Simulation summary

## Al4Au3Ba2As (P-4m2)
PET-MAD-S 1.6 (machine-learned potential) results
volume of the conventional unit cell: 226.8 Å³
number of formula units Z: 1
volume per atom: 22.68 Å³

## LaGe2TaO8 (I-4m2)
PET-OMat-S (machine-learned potential) results
unit cell volume: 311.5 Å³
number of atoms in the cell: 24

## AlGe3Si6 (I-4m2)
DFT-r2SCAN results
unit-cell volume (Z = 2): 426.2 Å³

## RhCo3Sb8 (P1)
PET-OMat-S (machine-learned potential) results
volume of the unit cell: 251.6 Å³
number of formula units Z: 1

## Pt4ZrHfSc2La2 (C222)
optB88-vdW results
cell volume (20 atoms): 463.7 Å³
volume per atom: 23.19 Å³

## Zn5S2Se2Te (I-4m2)
DFT-PBE results
unit cell volume: 464.1 Å³
number of formula units Z: 2

## ScPb2SbO6 (Fm-3m)
SevenNet-0 (machine-learned potential) results
unit cell volume (Z = 4): 548.5 Å³
volume per atom: 13.71 Å³

## InYb3N2 (P63/mmc)
DFT-PBEsol results
unit cell volume (Z = 2): 224.7 Å³

## LaCu2In2 (C2/m)
DFT-PBEsol results
unit cell volume (10 atoms): 209.6 Å³
volume per atom: 20.96 Å³

## SnCdLi2S4 (C2)
r²SCAN+rVV10 results
unit cell volume: 741.1 Å³
number of atoms in the cell: 32
volume per atom: 23.16 Å³

## SnPbSe2 (R-3m)
DFT-PBEsol results
cell volume (hexagonal axes): 340.3 Å³
number of atoms in the cell: 12

## OsYGe3 (I4mm)
DFT-HSE06 results
unit cell volume: 190.8 Å³
number of formula units Z: 2